{"formula": "rhombohedral InSnSb", "sg": "R3m, rhombohedral", "xc": "DFT (PBEsol)", "unit cell volume (hexagonal axes) [Å³]": 516.6, "number of atoms in the cell": 18}
{"formula": "Zr2S4Br3Cl", "sg": "P1", "xc": "BEEF-vdW", "cell volume [Å³]": 282.1, "number of formula units Z": 1}
{"formula": "trigonal Ge3C", "sg": "P-3m1, trigonal", "xc": "AM05", "conventional cell volume (8 atoms) [Å³]": 138.8, "volume per atom [Å³]": 17.35}
{"formula": "Y2Si2O7", "sg": "P21/c", "xc": "r2SCAN meta-GGA", "unit cell volume (44 atoms) [Å³]": 506.4}